Computed values

K4BePAs in R3m, rhombohedral
functional: PBE
unit cell volume (hexagonal axes, Z = 3): 712.9 Å³

CoFe in Pnma, orthorhombic
functional: PBEsol
cell volume V: 87.42 Å³
number of formula units Z: 4
volume per atom: 10.93 Å³

La3Ni2Si3 in Cmcm, orthorhombic
functional: r²SCAN
conventional cell volume (32 atoms): 701.1 Å³

PbZn2O4 in Cmmm, orthorhombic
functional: r²SCAN
unit cell volume: 175.6 Å³
number of atoms in the cell: 14
volume per atom: 12.54 Å³